Simulation summary

CaBi2TiO6 [R3, No. 146] / r²SCAN / Raman shift of the strongest line: 80 cm^-1 / percent area of the most intense Raman band: 23 / scattering efficiency of the strongest Raman line: 830 ×10⁻⁹ per cm per sr / sum of the scattering efficiencies of all Raman lines: 3600 ×10⁻⁹ per cm per sr / average high-frequency dielectric constant ε_∞: 5.59